Computed values

BaSrMnSe3 in Pnma (at 300 K) was studied in r²SCAN+rVV10, where its median speed (heat carriers along the worst direction) equals 1.2 km/s and its median lifetime (heat carriers along the worst direction) equals 7.1 ps.
Within r2SCAN, triclinic ZnTaO3F in P-1 (calculated at 300 K) is found to have a median speed (heat carriers along the worst direction) of 1.3 km/s and a median lifetime (heat carriers along the worst direction) of 3.2 ps.